{"compound": "BGe2PRu8", "space_group": "I4mm, tetragonal", "method": "GGA-PBEsol", "unit cell volume (24 atoms) [Å³]": 322.2, "volume per atom [Å³]": 13.42}